RbKNbF6 [P-31c] | r2SCAN shifted to the HSE06 gap | n(0): 1.43 | ε_inf: 2.05 | refractive index at 589 nm: 1.44 | static electronic birefringence: 0.015 | optical birefringence at 589 nm: 0.016 | optical absorption edge at 1 μm⁻¹ (direct transitions only): 6.88 eV